{"formula": "Immm Na₂PtO₂(010)/P3̄m1 ZrS₂(0001)", "xc": "r²SCAN+rVV10 with HSE06 band edges", "valence-band offset (Na₂PtO₂ minus ZrS₂) [eV]": 0.622, "conduction-band offset (Na₂PtO₂ minus ZrS₂) [eV]": 2.14}
{"formula": "Sc₂O₂S", "sg": "P6₃/mmc", "xc": "derived from G0W0@HSE06", "ΔEg (G₀W₀ − HSE06) [eV]": 0.94}
{"formula": "(112̄0)-oriented RhPt₃ surface", "sg": "R3̄m", "case": "film 5.5 angstroms in thickness", "xc": "r2SCAN meta-GGA", "work function φ [eV]": 5.32}
{"formula": "Sc2V4Zn3N3", "sg": "C2/c", "xc": "r2SCAN meta-GGA", "density of states at the Fermi level [per eV per atom]": 0.52}
{"formula": "CaCu₂Al₃", "sg": "P6/mmm", "xc": "r2SCAN meta-GGA", "electron-phonon resistivity at 300 K [micro-ohm cm]": 8.7}
{"formula": "Pt₄CuZnAl₂", "sg": "R3̄m", "xc": "r2SCAN meta-GGA", "ħω_p [eV]": 7.21, "rms band velocity at the Fermi level [×10⁵ m/s]": 8.26, "product of electrical resistivity ρ and carrier mean free path λ [×10⁻¹⁶ Ω m²]": 8.10, "ωp,min [eV]": 6.81, "largest principal value of ωp [eV]": 7.41, "resistivity–mean free path product along the best axis [×10⁻¹⁶ Ω m²]": 7.79}
{"formula": "C₂H₆CoO₆", "sg": "P2₁/c", "xc": "r²SCAN+U+rVV10", "shear modulus μ [GPa]": 12.7, "modulus of elasticity [GPa]": 33.4, "Poisson's ratio σ": 0.32, "theoretical density [g/cc]": 2.23, "bulk modulus [GPa]": 28.8, "universal anisotropic index": 1.2}
{"formula": "wurtz-stannite Cu₂FeSiS₄", "xc": "r²SCAN and HSE06", "C11 [GPa]": 137, "C12 [GPa]": 62.3, "C13 [GPa]": 53.5, "C22 [GPa]": 130, "C23 [GPa]": 54.0, "C33 [GPa]": 164}
{"formula": "Ti₄PdSi", "sg": "P4/mcc", "xc": "r2SCAN meta-GGA", "imaginary part of the dielectric constant due to interband transitions at 0.5 eV": 79, "imaginary part of the dielectric constant due to interband transitions at 0.75 eV": 49, "imaginary part of the dielectric constant due to interband transitions at 1 eV": 44, "imaginary part of the dielectric constant due to interband transitions at 1.25 eV": 35, "imaginary part of the dielectric constant due to interband transitions at 1.5 eV": 31, "imaginary part of the dielectric constant due to interband transitions at 2 eV": 19}
{"formula": "C₁₆H₁₆N₆O₈", "sg": "C2", "xc": "r²SCAN+rVV10", "C11 [GPa]": 21.9, "C12 [GPa]": 10.9, "C13 [GPa]": 4.8, "C22 [GPa]": 42.1, "C23 [GPa]": 14.4, "C33 [GPa]": 59.0}
{"formula": "Zn₃SiAs₄", "sg": "Pmn2₁", "xc": "r2SCAN meta-GGA", "average Bader volume per Zn atom [Å^3]": 15.9, "average Bader volume per Si atom [Å^3]": 13.7, "average Bader volume per As atom [Å^3]": 28.1}
{"formula": "LaYbSe₃", "sg": "Cmcm", "xc": "r²SCAN+rVV10", "net magnetization [μB/atom]": 0.00}
{"formula": "Hf3ZrAl2", "sg": "Fmm2", "xc": "r2SCAN meta-GGA", "enthalpy of formation [eV atom⁻¹]": -0.32}
{"formula": "MoPdAg₂", "sg": "P4/nmm", "xc": "r2SCAN meta-GGA", "theoretical density [g/cc]": 10.81, "energy relative to competing phases [meV/atom]": 208, "atomisation energy per atom [eV atom⁻¹]": 3.72, "density of states at the Fermi energy [per eV per atom]": 0.62}
{"formula": "MgPdV₂O₆", "sg": "P1̄", "xc": "r²SCAN+U", "theoretical density [g/cc]": 4.79, "energy relative to competing phases [meV/atom]": 246}
{"formula": "Na₂ThGeS₄", "sg": "P2/m", "xc": "r2SCAN meta-GGA", "ΔE_hull [meV/atom]": 94, "atomisation energy per atom [eV atom⁻¹]": 4.42, "theoretical density [g/cc]": 4.26, "E_form (SOC) [eV atom⁻¹]": -1.442}